Simulation summary

Formula & Space group & System & Functional & Remark & Effective mass of electrons [m_e] \\
\hline
CsAcPtO3 & C2/m & - & r2SCAN meta-GGA & - & 0.40 \\
AgVF6 & R-3m & - & r2SCAN meta-GGA & - & 14.00 \\
MgGeF$_{4}$ & P1 & atomically thin sheet, 2-layer stack & rVV10 & - & 1.64 \\
Pb$_{3}$BaO$_{4}$ & Cmmm & - & r²SCAN+rVV10 & doubtful & 0.17 \\
C18H18AuN6NaO2S6 & P-1 & - & r²SCAN+rVV10 & - & 10.00 \\
TlAg2RuCl8 & P2/m & - & r²SCAN+rVV10 & - & 15.00 \\
GdLaN$_{2}$ & R$\bar{3}$m & - & r2SCAN meta-GGA & - & 0.23 \\
BiCdSr$_{2}$Sb & Cmc2$_{1}$ & - & r²SCAN+rVV10 & - & 0.11 \\
TlKH$_{2}$I$_{4}$ & I422 & - & HSE06 hybrid DFT & doubtful & 0.38 \\
Zn$_{6}$S$_{4}$SeTe & P3m1 & - & DFT (PBEsol) & doubtful: the gap is so narrow that the bands may be inverted & 0.13 \\
Sb$_{4}$Ta$_{2}$O$_{11}$ & P$\bar{1}$ & - & r2SCAN meta-GGA & doubtful: two programs disagree under PBEsol & 1.13 \\
MoCdCsF$_{6}$ & Imma & - & r²SCAN+U & - & 0.60 \\
In4GeS4 & Pa-3 & - & r2SCAN meta-GGA & - & 0.18 \\
KHfO(AsO4) & C2/c & - & r2SCAN meta-GGA & - & 0.54 \\
C4Cl3CoO4Ge & R3 & at 0.5 GPa & optB88-vdW & - & 2.81 \\
TiLa$_{2}$SrO$_{6}$ & R$\bar{3}$ & cell parameters taken from SrLa$_{2}$SnO$_{6}$ & DFT (PBEsol) & - & 1.90 \\